DFT results

1. tetragonal Ba3 F2 O5 Sc2 (I4/mmm): r²SCAN electronic dielectric constant 3.63, ionic dielectric constant ε$_{ion}$ 15.1, optical refractive index 1.91, birefringence δ 0.091, normal-incidence reflectance below the band gap 0.097, electronic polarizability 21.3 Å³ per formula unit
2. monoclinic Ir1 S1 Si1 (P2$_{1}$/c), Ir monovacancy (VIr): r2SCAN with HSE06 band edges number of unpaired electrons (q = +1) 0.00, number of unpaired electrons (q = 0) 1, number of unpaired electrons (q = -1) 0.00